DFT results

With PBEsol+DMFT, we obtain for Co4NiCu5 (P3m1) a calculated electronic band gap of 0.00 eV.
With r2SCAN+rVV10, we obtain for Sc3RuBr4 (I4/m) a calculated electronic band gap of 0.00 eV.
Calculations on NaCu2AsSe4 (I-42m) with HSE06 hybrid DFT yield a calculated electronic band gap of 1.22 eV.
In the lab, SiC (P63mc) shows a band gap of 3.0 eV (6H, 300 K, indirect). With DD-r2SCANH, we obtain for 6H-SiC (P6_3mc) a calculated electronic band gap of 3.27 eV.